DFT results

Task: estimate the r²SCAN result for triclinic K2MgSi4O10 (P-1, #2).
Answer: K 3p electron count per atom (filled states) 6.0, occupied K 3p band centre relative to the VBM -11.26 eV, Si 3p electron count per atom (filled states) 0.9, occupied Si 3p band centre relative to the VBM -4.71 eV, O 2p electron count per atom (filled states) 5.2 and occupied O 2p band centre relative to the VBM -2.74 eV

Q: What does r2SCAN+rVV10 give for rhombohedral Cs8HI4Br3 (R-3m, #166)?
A: The Cs 5p electron count per atom (filled states) is 6.0, the occupied Cs 5p band centre relative to the VBM is -8.15 eV, the H 1s electron count per atom (filled states) is 1.6, the occupied H 1s band centre relative to the VBM is -0.04 eV, the I 5p electron count per atom (filled states) is 5.8 and the occupied I 5p band centre relative to the VBM is -1.61 eV.

Q: What does r2SCAN+U give for Zn2FeTeO6 (P1)?
A: The Te 5p electron count per atom (filled states) is 1.2, the occupied Te 5p band centre relative to the VBM is -7.18 eV, the O 2p electron count per atom (filled states) is 5.2 and the occupied O 2p band centre relative to the VBM is -4.32 eV.

Q: What does r²SCAN give for orthorhombic SrLaZn10 (Pmmm, #47)?
A: The La 5d electron count per atom (filled states) is 3.2, the occupied La 5d band centre relative to E_F is -2.10 eV, the La 4f electron count per atom (filled states) is 0.2, the occupied La 4f band centre relative to E_F is -1.52 eV, the Zn 3d electron count per atom (filled states) is 10 and the occupied Zn 3d band centre relative to E_F is -7.57 eV.

Task: estimate the r2SCAN+rVV10 result for Ba2BiAlSe5 (Cmc21).
Answer: Ba 5p electron count per atom (filled states) 6.0, occupied Ba 5p band centre relative to the VBM -12.22 eV, Bi 6s electron count per atom (filled states) 2.0, occupied Bi 6s band centre relative to the VBM -9.82 eV, Bi 6p electron count per atom (filled states) 2.3 and Al 3p electron count per atom (filled states) 1.7

Task: estimate the r²SCAN result for hexagonal K3SmSi2O7 (P63/mcm, #193).
Answer: K 3p electron count per atom (filled states) 6.0, occupied K 3p band centre relative to the VBM -12.13 eV, Sm 5d electron count per atom (filled states) 1.3, occupied Sm 5d band centre relative to the VBM -2.65 eV, Si 3p electron count per atom (filled states) 0.9 and occupied Si 3p band centre relative to the VBM -3.60 eV

Q: What does r²SCAN give for tetragonal Sc5Mg2Rh2Ga (P4/mbm, #127)?
A: The Sc 3d electron count per atom (filled states) is 1.9, the occupied Sc 3d band centre relative to E_F is -1.69 eV, the Rh 4d electron count per atom (filled states) is 8.5, the occupied Rh 4d band centre relative to E_F is -2.81 eV, the Ga 4s electron count per atom (filled states) is 1.3 and the occupied Ga 4s band centre relative to E_F is -6.31 eV.

Q: What does r²SCAN give for RbYSiO4 (P21/m)?
A: The Rb 4p electron count per atom (filled states) is 6.0, the occupied Rb 4p band centre relative to the VBM is -8.80 eV, the Y 4d electron count per atom (filled states) is 1.2, the occupied Y 4d band centre relative to the VBM is -2.48 eV, the Si 3p electron count per atom (filled states) is 0.9 and the occupied Si 3p band centre relative to the VBM is -3.49 eV.

Q: What does r²SCAN give for Ti5IrGa2 (I4/mmm)?
A: The Ga 4p electron count per atom (filled states) is 2.6 and the occupied Ga 4p band centre relative to E_F is -3.00 eV.

Q: What does r2SCAN+rVV10 give for triclinic C16H12HgN6O4 (P-1, #2)?
A: The N 2p electron count per atom (filled states) is 3.2, the occupied N 2p band centre relative to the VBM is -4.72 eV, the H 1s electron count per atom (filled states) is 0.7 and the occupied H 1s band centre relative to the VBM is -5.86 eV.

Task: estimate the r2SCAN+rVV10 result for monoclinic Ba6Ge2Br3Cl (C2/m, #12).
Answer: Ba 5p electron count per atom (filled states) 5.9, occupied Ba 5p band centre relative to E_F -14.17 eV, Ge 4s electron count per atom (filled states) 1.7, occupied Ge 4s band centre relative to E_F -6.80 eV, Ge 4p electron count per atom (filled states) 4.5 and occupied Ge 4p band centre relative to E_F -0.56 eV

Q: What does r²SCAN give for Yb(CH3ON)2(HCO2)3 (C2)?
A: The Yb 4f electron count per atom (filled states) is 13, the occupied Yb 4f band centre relative to the VBM is -1.33 eV, the C 2p electron count per atom (filled states) is 2.0, the occupied C 2p band centre relative to the VBM is -5.75 eV, the O 2p electron count per atom (filled states) is 4.7 and the occupied O 2p band centre relative to the VBM is -2.92 eV.

Q: What does r2SCAN+rVV10 give for trigonal Pb2Bi2Te5 (P-3m1, #164)?
A: The Pb 6s electron count per atom (filled states) is 1.9, the occupied Pb 6s band centre relative to E_F is -8.02 eV, the Pb 6p electron count per atom (filled states) is 2.0, the Bi 6s electron count per atom (filled states) is 2.0, the occupied Bi 6s band centre relative to E_F is -11.68 eV and the Bi 6p electron count per atom (filled states) is 2.6.

Q: What does r²SCAN give for Pt3Cu4Au (I4/mmm)?
A: The Pt 5d electron count per atom (filled states) is 9.2, the occupied Pt 5d band centre relative to E_F is -2.86 eV, the Cu 3d electron count per atom (filled states) is 9.7, the occupied Cu 3d band centre relative to E_F is -2.26 eV, the Au 5d electron count per atom (filled states) is 9.7 and the occupied Au 5d band centre relative to E_F is -4.59 eV.

Task: estimate the r2SCAN+rVV10 result for monoclinic Rb5InBr6 (C2/m, #12).
Answer: Rb 4p electron count per atom (filled states) 6.0, occupied Rb 4p band centre relative to the VBM -9.96 eV, In 5s electron count per atom (filled states) 1.9, occupied In 5s band centre relative to the VBM -2.16 eV, In 5p electron count per atom (filled states) 0.8 and Br 4p electron count per atom (filled states) 5.7

Q: What does r2SCAN+rVV10 give for orthorhombic CaAg2SiSe4 (I222, #23)?
A: The Ag 4d electron count per atom (filled states) is 9.8, the occupied Ag 4d band centre relative to the VBM is -4.71 eV, the Si 3p electron count per atom (filled states) is 2.3, the Se 4p electron count per atom (filled states) is 4.8 and the occupied Se 4p band centre relative to the VBM is -4.06 eV.